With r2SCAN meta-GGA, we obtain for GeSi3O8 (C2) an E_f of -2.69 eV per atom.

With r2SCAN meta-GGA, we obtain for VMnRuAl (F-43m) a reflectance trough wavelength of 480 nm and a reflectivity at the dip of 49 %.

With r2SCAN+rVV10, we obtain for Cs3SbO4 (Pnma) an average Bader volume of Cs of 35.4 Å^3, an average Bader volume of Sb of 13.1 Å^3 and an average Bader volume of O of 19.1 Å^3.

Calculations on Ga2S2Se (R-3m) (cell parameters taken from Sc2S2Se) with r2SCAN+D3(BJ) yield an average nearest-neighbor distance ⟨d_NN⟩ of 2.499 Å and a mean bond length between the Ga site and its 3 nearest neighbours of 2.418 Å.

With r2SCAN+U, we obtain for Cu3ZnW4O16 (P1) a net magnetic moment μ of 0.00 μ_B/atom.

With r2SCAN+rVV10, we obtain for CsZnAuS2 (Cmme) a m*_DOS (electrons) of 0.61 mₑ, a N_C (300 K) of 1.2e+19 cm⁻³, an energy distance from the lowest conduction band to the next of 0.00 eV, an effective mass of holes of 0.53 mₑ, a m_h* (DOS) of 2.4 mₑ and a N_V (300 K) of 9.5e+19 cm⁻³.

With MACE-MPA-0 (machine-learned potential), we obtain for ScTaIr2 (Cmmm) a minimum optical phonon frequency ω_min at the Γ point (imaginary modes negative) of -49.33 cm^-1.

Calculations on LaTeSe2O (P4/nmm) with SevenNet-l3i5 (machine-learned potential) yield a bulk elastic modulus of 57 GPa.

Calculations on Cs(H2SeO3)(HSeO3) (P1) with r2SCAN + SOC yield a valence-band spin splitting of 0.00 meV and a spin splitting of the conduction band of 0.00 meV.

With r2SCAN meta-GGA, we obtain for NpNi2 (R-3m) (uniaxial [0001] strain of +0.5%) a net magnetic moment μ of 0.00 μ_B/atom. Experimentally, unstrained NpNi2 (Laves phase, Fd-3m) has a saturation moment per atom of 0.367 μB (polycrystal, 5 K, extrapolated to saturation).

Calculations on B19 VPt (Pmma) with r2SCAN meta-GGA yield an E_f of -0.60 eV per atom.

Calculations on a random substitutional alloy of Ni0.5Co1.5B (I4/mcm) with r2SCAN meta-GGA yield a mixing energy of 20.4 meV per atom, an alloy interaction parameter of 0.163 eV per shared site, a spin magnetisation per atom of 0.71 μ_B/atom, a density of 8.27 g/cc and a unit-cell volume increase over the Vegard value of 0.3 %.